{"formula": "Li2ThO3", "sg": "C2/c, monoclinic", "xc": "r2SCAN", "volume of the conventional unit cell (24 atoms) [Å³]": 341.5}
{"formula": "Sc2PbZrO6", "sg": "R3", "xc": "r2SCAN", "volume of the conventional unit cell (hexagonal axes) [Å³]": 394.4, "number of formula units Z": 3}
{"formula": "K2U2Se5", "sg": "Cmce, orthorhombic", "xc": "r²SCAN+rVV10", "unit cell volume (Z = 4) [Å³]": 998.6, "volume per atom [Å³]": 27.74}
{"formula": "KMgSb", "sg": "P4/nmm, tetragonal", "xc": "PBEsol", "conventional cell volume (Z = 2) [Å³]": 187.9}